DFT results

Formula & Space group & Functional & Remark & Conventional cell volume (hexagonal axes, 18 atoms) [Å³] \\
\hline
Li2MgCoN2 & R3m & GGA-PBEsol & not the ground state & 167.2 \\